Compound	Space group	Theory	Result	experimental value
CuIn$_4$SnS$_8$	R3m, no. 160	DFT (r2SCAN)	mean phonon frequency (Cu) 94 cm-1; mean phonon frequency (In) 114 cm-1; mean phonon frequency (Sn) 116 cm-1; mean phonon frequency (S) 230 cm-1	-
MoFeGe	F$\bar{4}$3m, no. 216	DFT (r2SCAN)	mean phonon frequency 231 cm-1; Debye temperature of the mean phonon frequency 443 K; widest phonon gap 0 cm-1; zero point energy 43.0 meV/atom; isochoric specific heat at 298 K 0.299 J/(g K)	-
ZnCoSi2O6	C2/c	r2SCAN+U	mean phonon frequency (Zn) 189 cm-1; mean phonon frequency (Co) 202 cm-1; mean phonon frequency (Si) 589 cm-1; mean phonon frequency (O) 513 cm-1	-
NaHoS$_2$	R$\bar{3}$m, no. 166	DFT (r2SCAN)	mean phonon frequency (Na) 153 cm-1; mean phonon frequency (Ho) 108 cm-1; mean phonon frequency (S) 230 cm-1	-
MgScRhO4	Imma	DFT (r2SCAN)	mean phonon frequency (Mg) 335 cm-1; mean phonon frequency (Sc) 279 cm-1; mean phonon frequency (Rh) 242 cm-1; mean phonon frequency (O) 465 cm-1	-
Ba6Sc2Al4O15	P2/c	DFT (r2SCAN)	mean phonon frequency (Ba) 107 cm-1; mean phonon frequency (Sc) 269 cm-1; mean phonon frequency (Al) 484 cm-1; mean phonon frequency (O) 395 cm-1	-
Ba$_2$Fe$_2$OS$_2$F$_2$	I4/mmm, no. 139	DFT (r2SCAN)	mean phonon frequency (Ba) 105 cm-1; mean phonon frequency (Fe) 150 cm-1; mean phonon frequency (O) 338 cm-1; mean phonon frequency (S) 206 cm-1; mean phonon frequency (F) 242 cm-1	-
ordered ZrTe$_{0.5}$S$_{1.5}$	C2/m, no. 12	r2SCAN+rVV10	mean phonon frequency 192 cm-1; Debye temperature of the mean phonon frequency 368 K; widest phonon gap 0 cm-1; zero point energy 35.6 meV/atom; isochoric specific heat at 298 K 0.339 J/(g K)	-
BaSrCaSeO$_6$	F$\bar{4}$3m, no. 216	DFT (r2SCAN)	mean phonon frequency (Ba) 117 cm-1; mean phonon frequency (Sr) 99 cm-1; mean phonon frequency (Ca) 271 cm-1; mean phonon frequency (Se) 329 cm-1; mean phonon frequency (O) 415 cm-1	-
elpasolite dipotassium sodium aluminum hexafluoride	-	DFT (r2SCAN)	mean phonon frequency (K) 126 cm-1; mean phonon frequency (Na) 238 cm-1; mean phonon frequency (Al) 467 cm-1; mean phonon frequency (F) 292 cm-1	-
BiFe(BO3)2	R-3	r2SCAN+U	mean phonon frequency (Bi) 92 cm-1; mean phonon frequency (Fe) 247 cm-1; mean phonon frequency (B) 885 cm-1; mean phonon frequency (O) 478 cm-1	-
BiGaO$_3$	R3c, no. 161	DFT (r2SCAN)	mean phonon frequency (Bi) 102 cm-1; mean phonon frequency (Ga) 226 cm-1; mean phonon frequency (O) 402 cm-1	-
Cr$_2$O(PO$_4$)	C2/c, no. 15	r2SCAN+U	mean phonon frequency (Cr) 271 cm-1; mean phonon frequency (P) 651 cm-1; mean phonon frequency (O) 511 cm-1	-
IrSb$_2$	P2$_1$/c, no. 14	DFT (r2SCAN)	mean phonon frequency (Ir) 140 cm-1; mean phonon frequency (Sb) 157 cm-1	-
BaF$_4$	P2$_1$/m, no. 11	DFT (r2SCAN)	mean phonon frequency (Ba) 86 cm-1; mean phonon frequency (F) 246 cm-1	-
niobium(IV) oxide	C2, no. 5	DFT (r2SCAN)	mean phonon frequency 360 cm-1; Debye temperature of the mean phonon frequency 690 K; widest phonon gap 51 cm-1; zero point energy 66.9 meV/atom; isochoric specific heat at 298 K 0.458 J/(g K)	NbO2 (tetragonal, I41/a): Debye temperature = 597.1 K (298 K, from elastic constants, Hill average from single-crystal constants, ultrasonic pulse)
NaSn$_2$Cl$_5$	Pnnm, no. 58	r2SCAN+rVV10	mean phonon frequency (Na) 147 cm-1; mean phonon frequency (Sn) 88 cm-1; mean phonon frequency (Cl) 144 cm-1	-
ZrAl3-type MnPd$_3$	-	DFT (r2SCAN)	mean phonon frequency (Mn) 167 cm-1; mean phonon frequency (Pd) 140 cm-1	-
Cu$_2$BeGeSe$_4$	I$\bar{4}$2m, no. 121	DFT (r2SCAN)	mean phonon frequency 189 cm-1; Debye temperature of the mean phonon frequency 362 K; widest phonon gap 148 cm-1; zero point energy 35.1 meV/atom; isochoric specific heat at 298 K 0.349 J/(g K)	-
Gd$_2$GeO$_5$	P2$_1$/c, no. 14	DFT (r2SCAN)	mean phonon frequency (Gd) 135 cm-1; mean phonon frequency (Ge) 303 cm-1; mean phonon frequency (O) 427 cm-1	-
RbV$_5$S$_8$	Cm, no. 8	DFT (r2SCAN)	mean phonon frequency (Rb) 81 cm-1; mean phonon frequency (V) 211 cm-1; mean phonon frequency (S) 262 cm-1	-
aluminium antimonate	I4$_1$md, no. 109	DFT (r2SCAN)	mean phonon frequency (Al) 401 cm-1; mean phonon frequency (Sb) 252 cm-1; mean phonon frequency (O) 515 cm-1	-
manganese silicon nitride	Pna2$_1$, no. 33	DFT (r2SCAN)	mean phonon frequency (Mn) 196 cm-1; mean phonon frequency (Si) 518 cm-1; mean phonon frequency (N) 616 cm-1	-
SmMnSbO	P4/nmm, no. 129	DFT (r2SCAN)	mean phonon frequency (Sm) 123 cm-1; mean phonon frequency (Mn) 167 cm-1; mean phonon frequency (Sb) 115 cm-1; mean phonon frequency (O) 388 cm-1	-
Cs$_3$TaS$_4$	Pnma, no. 62	r2SCAN+rVV10	mean phonon frequency (Cs) 58 cm-1; mean phonon frequency (Ta) 149 cm-1; mean phonon frequency (S) 215 cm-1	-
nickelous sulfate	Pmn2$_1$, no. 31	r2SCAN+U	mean phonon frequency (Ni) 197 cm-1; mean phonon frequency (S) 688 cm-1; mean phonon frequency (O) 533 cm-1	-
sillenite-type Bi$_{12}$VO$_{20}$	-	r2SCAN+U	mean phonon frequency (Bi) 101 cm-1; mean phonon frequency (V) 391 cm-1; mean phonon frequency (O) 354 cm-1	-
Cu$_2$ZnSnTe$_2$Se$_2$	C2, no. 5	r2SCAN+rVV10	mean phonon frequency 133 cm-1; Debye temperature of the mean phonon frequency 255 K; widest phonon gap 0 cm-1; zero point energy 24.7 meV/atom; isochoric specific heat at 298 K 0.265 J/(g K)	-
TlTmS$_2$	R$\bar{3}$m, no. 166	r2SCAN+rVV10	mean phonon frequency (Tl) 44 cm-1; mean phonon frequency (Tm) 106 cm-1; mean phonon frequency (S) 223 cm-1	-
CdAl$_4$As$_4$S	R3m, no. 160	DFT (r2SCAN)	mean phonon frequency (Cd) 99 cm-1; mean phonon frequency (Al) 303 cm-1; mean phonon frequency (As) 176 cm-1; mean phonon frequency (S) 256 cm-1	-
tricopper silicide	I4/mmm, no. 139	DFT (r2SCAN)	mean phonon frequency (Cu) 164 cm-1; mean phonon frequency (Si) 254 cm-1	-
FeCrTeO$_6$	P4$_2$nm, no. 102	r2SCAN+U	mean phonon frequency (Fe) 252 cm-1; mean phonon frequency (Cr) 314 cm-1; mean phonon frequency (Te) 258 cm-1; mean phonon frequency (O) 481 cm-1	-